DFT results

According to r²SCAN, Ir3LaSi2 (space group P6/mmm) has a conventional cell volume (Z = 1) of 100.9 Å³.

According to r²SCAN, La5Ge3 (space group P63/mcm) has a conventional cell volume (16 atoms) of 490.9 Å³.

At the GGA-PBEsol level, CrRh2 (space group Cm) shows a conventional cell volume (Z = 4) of 153.3 Å³.

According to HSE, Ga2Ge2O7 (space group C2/c) has a conventional cell volume (44 atoms) of 535.0 Å³ and a volume per atom of 12.16 Å³.

According to HSE, Nb2Cu4TlKS8 (space group Pm) has a conventional cell volume of 395.1 Å³ and a number of atoms in the cell of 16.

According to r²SCAN, Re2BaC2 (space group I4/mmm) has a conventional cell volume (10 atoms) of 178.9 Å³ and a volume per atom of 17.89 Å³.

According to r²SCAN, Pt4Y3Ba (space group Pmmn) has a conventional cell volume (16 atoms) of 385.3 Å³.

According to r2SCAN+D3(BJ), CdCl2 (space group R-3m) has a conventional cell volume (hexagonal axes, 9 atoms) of 222.2 Å³ and a volume per atom of 24.68 Å³.

At the r²SCAN level, Nb2EuNaO6 (space group Fm-3m) shows a conventional cell volume of 508.0 Å³, a number of formula units Z of 4 and a volume per atom of 12.70 Å³.

At the GGA-PBE level, LiBa (space group Cmcm) shows a conventional cell volume (Z = 4) of 358.9 Å³.

According to PET-OMat-S (machine-learned potential), AlIn3N2As2 (space group Pm) has a conventional cell volume of 184.1 Å³ and a number of atoms in the cell of 8.

According to GAM, K3HCl2 (space group P-3m1) has a conventional cell volume (Z = 1) of 176.5 Å³.